crystal  space group  functional  ratio of the lowest phonon gap's upper edge to its lower (1 if there is no gap) by a learned potential  zero-point energy by a learned potential [meV per atom]  vibrational entropy at 298 K by a learned potential [J/(mol K)]  harmonic heat capacity at 298 K by a learned potential [J/(mol K)]
S3O4Cl6  C2  PET-MAD, harmonic (on a structure that the potential relaxed and DFT didn't)  1.06  59.3  380  257